Simulation summary

Calculations on the (111) surface of A15 V3Au (Pm-3n) (ending in Au over 3 V and, on the other side, ending in 3 V over Au) with r²SCAN yield a surface energy averaged over both terminations of 2.43 J/m^2 and a tensile surface stress averaged over both faces and all in-plane directions of 0.9 N/m.